Calculated properties

Q: What does MACE-MPA-0 (machine-learned potential) give for TaRh₄Al₅ (P4/mmm, tetragonal)?
A: The unit cell volume is 141.3 Å³ and the number of atoms in the cell is 10.

Task: estimate the PBE result for Y2Ni3SbCl (R3m).
Answer: unit cell volume (hexagonal axes) 398.5 Å³ and number of formula units Z 3

Task: estimate the r2SCAN+U result for Mn2SbO6 (Cm).
Answer: unit cell volume 202.7 Å³, number of formula units Z 2 and volume per atom 11.26 Å³

Q: What does vdW-DF give for Bi₂PbSnO₆ (R3, rhombohedral)?
A: The unit cell volume (hexagonal axes, 30 atoms) is 520.7 Å³ and the volume per atom is 17.36 Å³.

Q: What does r2SCAN give for Fe5CoIr6 (C2/m)?
A: The unit cell volume (Z = 2) is 317.8 Å³.

Q: What does PBE give for InGaNAs (R3m, rhombohedral)?
A: The unit cell volume (hexagonal axes) is 236.2 Å³ and the number of formula units Z is 3.

Q: What does rev-vdW-DF2 give for SnBr2F2 (I4/mmm)?
A: The unit cell volume is 264.5 Å³ and the number of formula units Z is 2.

Q: What does HSE06 give for Au₂GeTe₃ (Imm2, orthorhombic)?
A: The unit cell volume is 365.4 Å³, the number of formula units Z is 2 and the volume per atom is 30.45 Å³.

Task: estimate the LDA result for Si5Ge2C (P-42m).
Answer: unit cell volume (8 atoms) 137.4 Å³ and volume per atom 17.17 Å³

Task: estimate the PBEsol result for Mo₃Cr₄ (I4/mmm, tetragonal).
Answer: unit cell volume 182.5 Å³ and number of atoms in the cell 14

Task: estimate the PBEsol result for FeCo₂PdN (P4/mmm, tetragonal).
Answer: unit cell volume 53.16 Å³ and number of formula units Z 1

Q: What does r2SCAN give for Pd₄InSn (C2/m, monoclinic)?
A: The unit cell volume is 199.3 Å³ and the number of atoms in the cell is 12.

Q: What does PET-OMat-S (machine-learned potential) give for Ta₂Nb₂Pt (Cm, monoclinic)?
A: The unit cell volume is 176.8 Å³ and the number of formula units Z is 2.

Task: estimate the rigid-ion Morse (force field) result for BaSr₂ZnSi₂O₈ (P3̄m1, trigonal).
Answer: unit cell volume 188.3 Å³ and number of atoms in the cell 14

Task: estimate the AM05 result for RbPb2Br5 (I4/mcm).
Answer: unit cell volume (Z = 4) 1084 Å³

Q: What does PET-OMat-S (machine-learned potential) give for D019 Ti₃In?
A: The unit cell volume is 145.5 Å³, the number of formula units Z is 2 and the volume per atom is 18.18 Å³.